Nb3Sb/silicon(111) stack by r²SCAN -> energy per unit interface area 0.50 J m⁻²
LaPt5/AlGaAs2(110) stack by r²SCAN -> energy per unit interface area 0.41 J m⁻²
strontium/gallium phosphide (001) stack by r²SCAN -> energy per unit interface area -2.08 J m⁻²
TiAl2/zinc oxide (000-1) stack by r²SCAN -> energy per unit interface area -3.11 J m⁻²
VSn2/gallium nitride (10-10) stack by r²SCAN -> energy per unit interface area 1.31 J m⁻²
C49-TiSi2 on Si(111), with segregated P by r²SCAN -> energy per unit interface area 1.12 J m⁻²
Gd3Si5/c-BN(110) stack by r²SCAN -> energy per unit interface area 2.08 J m⁻²
NbCr2/c-BN(110) stack by r²SCAN -> energy per unit interface area 3.56 J m⁻²
Gd3Si5/gallium antimonide (001) stack by r²SCAN -> energy per unit interface area 0.28 J m⁻²
gold diantimonide/3C-SiC(001) stack by r²SCAN -> energy per unit interface area 1.34 J m⁻²
CaGe/β-Ga2O3(010) stack by r²SCAN -> energy per unit interface area -0.43 J m⁻²
ruthenium dioxide/beryllium telluride (110) stack by r²SCAN -> energy per unit interface area -3.97 J m⁻²
tungsten monoboride/InGaP2(001) stack by r²SCAN -> energy per unit interface area 1.66 J m⁻²
Sc3In/c-BN(110) stack by r²SCAN -> energy per unit interface area 1.00 J m⁻²
Pd2Ga/AlGaN2(000-1) stack by r²SCAN -> energy per unit interface area 2.17 J m⁻²
V3Ir/diamond(001) stack by r²SCAN -> energy per unit interface area 3.86 J m⁻²